DFT results

r2SCAN meta-GGA gives Ca₂AgGe₂Si [Fmmm] a formation energy relative to the convex hull of 3 meV/atom, a cohesion energy of 3.78 eV per atom, a density of states at the Fermi energy of 0.15 per eV per atom, an unrenormalised electronic heat capacity coefficient of 2.16 mJ/(mol K²) and a density of 4.48 g/cm^3.
r2SCAN meta-GGA gives the lanthanum nickel germanide La₆Ni₂Ge [Immm] a formation energy relative to the convex hull of 76 meV/atom, a cohesion energy of 4.41 eV per atom, a density of states at the Fermi energy of 0.89 per eV per atom, an unrenormalised electronic heat capacity coefficient of 18.90 mJ/(mol K²) and a density of 6.60 g/cm^3.
r2SCAN meta-GGA predicts that RhZn₄ intermetallic [I4/m] has a formation energy relative to the convex hull of 40 meV/atom, a cohesion energy of 2.55 eV per atom, a density of states at the Fermi energy of 0.31 per eV per atom, an unrenormalised electronic heat capacity coefficient of 3.65 mJ/(mol K²) and a density of 8.89 g/cm^3.
r2SCAN meta-GGA gives the hafnium ruthenium nitride Hf₆RuN [P1̄] a formation energy relative to the convex hull of 94 meV/atom, a cohesion energy of 6.81 eV per atom, a density of states at the Fermi energy of 0.45 per eV per atom, an unrenormalised electronic heat capacity coefficient of 8.48 mJ/(mol K²), a density of 13.25 g/cm^3 and a ΔHf (incl. SOC) of -0.656 eV per atom.
r2SCAN meta-GGA gives the lithium silver copper fluoride Li₄AgCu₃F₁₂ [Im3̄] a formation energy relative to the convex hull of 19 meV/atom, a cohesion energy of 3.85 eV per atom, a density of states at the Fermi energy of 0.61 per eV per atom, an unrenormalised electronic heat capacity coefficient of 28.8 mJ/(mol K²) and a density of 4.59 g/cm^3.
r2SCAN meta-GGA gives Nb6Ir7Al16 [Fm-3m] a formation energy relative to the convex hull of 0.0 meV/atom, a cohesion energy of 5.83 eV per atom, a density of states at the Fermi energy of 0.40 per eV per atom, an unrenormalised electronic heat capacity coefficient of 27.3 mJ/(mol K²), a density of 8.81 g/cm^3 and a ΔHf (incl. SOC) of -0.798 eV per atom.
r2SCAN meta-GGA predicts that CoIrZnAl intermetallic [F4̄3m] has a formation energy relative to the convex hull of 75 meV/atom, a cohesion energy of 4.70 eV per atom, a density of states at the Fermi energy of 0.23 per eV per atom, an unrenormalised electronic heat capacity coefficient of 2.16 mJ/(mol K²), a density of 11.15 g/cm^3 and a ΔHf (incl. SOC) of -0.462 eV per atom.
r2SCAN+U+rVV10 gives Cs4LiMn3Br12 [Im-3m] a formation energy relative to the convex hull of 19 meV/atom, a density of states at the Fermi energy of 0.24 per eV per atom, an unrenormalised electronic heat capacity coefficient of 11.2 mJ/(mol K²) and a density of 4.52 g/cm^3.
r2SCAN meta-GGA predicts that Hf₃Mn₈In intermetallic [P3m1] has a formation energy relative to the convex hull of 13 meV/atom, a cohesion energy of 4.08 eV per atom, a density of states at the Fermi energy of 0.68 per eV per atom, an unrenormalised electronic heat capacity coefficient of 19.1 mJ/(mol K²), a density of 9.47 g/cm^3 and a ΔHf (incl. SOC) of -0.145 eV per atom.
r2SCAN meta-GGA predicts that Hf2NbC2 [C2/c] has a formation energy relative to the convex hull of 79 meV/atom, a cohesion energy of 7.68 eV per atom, a density of states at the Fermi energy of 0.36 per eV per atom, an unrenormalised electronic heat capacity coefficient of 4.20 mJ/(mol K²), a density of 10.94 g/cm^3 and a ΔHf (incl. SOC) of -0.803 eV per atom.
r2SCAN+rVV10 gives Y2ScTe4 [C2/m] a formation energy relative to the convex hull of 23 meV/atom, a cohesion energy of 4.86 eV per atom, a density of states at the Fermi energy of 0.24 per eV per atom, an unrenormalised electronic heat capacity coefficient of 3.92 mJ/(mol K²), a density of 5.50 g/cm^3 and a ΔHf (incl. SOC) of -1.575 eV per atom.
r2SCAN meta-GGA predicts that V₄W₄Cr intermetallic [I4/mmm] has a formation energy relative to the convex hull of 52 meV/atom, a cohesion energy of 6.03 eV per atom, a density of states at the Fermi energy of 0.79 per eV per atom, an unrenormalised electronic heat capacity coefficient of 16.83 mJ/(mol K²), a density of 12.9 g/cm^3 and a ΔHf (incl. SOC) of -0.013 eV per atom.
r2SCAN meta-GGA predicts that La5AuIn4 [P4/mmm] has a formation energy relative to the convex hull of 34 meV/atom, a cohesion energy of 3.94 eV per atom, a density of states at the Fermi energy of 0.73 per eV per atom, an unrenormalised electronic heat capacity coefficient of 17.3 mJ/(mol K²), a density of 7.46 g/cm^3 and a ΔHf (incl. SOC) of -0.681 eV per atom.
r2SCAN meta-GGA predicts that Mn₄Co₃Pt intermetallic [Pmmm] has a formation energy relative to the convex hull of 85 meV/atom, a cohesion energy of 4.34 eV per atom, a density of states at the Fermi energy of 0.73 per eV per atom, an unrenormalised electronic heat capacity coefficient of 13.76 mJ/(mol K²), a density of 9.86 g/cm^3 and a ΔHf (incl. SOC) of -0.246 eV per atom.
r2SCAN meta-GGA predicts that the calcium copper indium silicide Ca₃CuIn₃Si₂ [P6̄2m] has a formation energy relative to the convex hull of 94 meV/atom, a cohesion energy of 3.43 eV per atom, a density of states at the Fermi energy of 0.19 per eV per atom, an unrenormalised electronic heat capacity coefficient of 4.05 mJ/(mol K²) and a density of 4.81 g/cm^3.
r2SCAN meta-GGA predicts that SrCu5Ga7 [Imm2] has a formation energy relative to the convex hull of 60 meV/atom, a cohesion energy of 3.36 eV per atom, a density of states at the Fermi energy of 0.27 per eV per atom, an unrenormalised electronic heat capacity coefficient of 8.2 mJ/(mol K²) and a density of 7.47 g/cm^3.
r2SCAN meta-GGA gives VW₂Mo intermetallic [P4/mmm] a formation energy relative to the convex hull of 22 meV/atom, a cohesion energy of 6.64 eV per atom, a density of states at the Fermi energy of 0.35 per eV per atom, an unrenormalised electronic heat capacity coefficient of 3.32 mJ/(mol K²), a density of 14.13 g/cm^3 and a ΔHf (incl. SOC) of -0.070 eV per atom.
r2SCAN meta-GGA predicts that Y2Ni3CuGe4 [P-4m2] has a formation energy relative to the convex hull of 0.0 meV/atom, a cohesion energy of 4.84 eV per atom, a density of states at the Fermi energy of 0.38 per eV per atom, an unrenormalised electronic heat capacity coefficient of 9.0 mJ/(mol K²) and a density of 7.37 g/cm^3.
r2SCAN meta-GGA predicts that the yttrium cobalt telluride Y₁₂Co₅Te [Immm] has a formation energy relative to the convex hull of 14 meV/atom, a cohesion energy of 4.42 eV per atom, a density of states at the Fermi energy of 0.53 per eV per atom, an unrenormalised electronic heat capacity coefficient of 22.7 mJ/(mol K²), a density of 5.48 g/cm^3 and a ΔHf (incl. SOC) of -0.233 eV per atom.
r2SCAN meta-GGA predicts that CrPd₆Au₃ intermetallic [P2₁/m] has a formation energy relative to the convex hull of 37 meV/atom, a cohesion energy of 3.93 eV per atom, a density of states at the Fermi energy of 0.88 per eV per atom, an unrenormalised electronic heat capacity coefficient of 20.8 mJ/(mol K²), a density of 13.56 g/cm^3 and a ΔHf (incl. SOC) of -0.100 eV per atom.
When LiEu4B3N6 (Im-3m) is measured, the density is 5.93 g/cm³ (cubic, X-ray density). r2SCAN meta-GGA predicts that LiEu₄B₃N₆ [Im3̄m] has a formation energy relative to the convex hull of 0.0 meV/atom, a cohesion energy of 5.39 eV per atom, a density of states at the Fermi energy of 0.10 per eV per atom, an unrenormalised electronic heat capacity coefficient of 3.4 mJ/(mol K²) and a density of 6.18 g/cm^3.
r2SCAN meta-GGA predicts that NaEu3Ti4O12 [Pm] has a formation energy relative to the convex hull of 0.0 meV/atom, a cohesion energy of 6.37 eV per atom, a density of states at the Fermi energy of 0.71 per eV per atom, an unrenormalised electronic heat capacity coefficient of 33.2 mJ/(mol K²) and a density of 6.19 g/cm^3.
r2SCAN meta-GGA gives TbWC2 [Pnma] (remark: 4f levels left out) a formation energy relative to the convex hull of 5 meV/atom, a density of states at the Fermi energy of 0.28 per eV per atom, an unrenormalised electronic heat capacity coefficient of 2.64 mJ/(mol K²), a density of 11.62 g/cm^3 and a ΔHf (incl. SOC) of -0.372 eV per atom.
r2SCAN meta-GGA predicts that the silver magnesium selenide AgMg₃Se₄ [Pm3̄m] has a formation energy relative to the convex hull of 22 meV/atom, a cohesion energy of 3.37 eV per atom, a density of states at the Fermi energy of 0.16 per eV per atom, an unrenormalised electronic heat capacity coefficient of 3.04 mJ/(mol K²) and a density of 5.02 g/cm^3.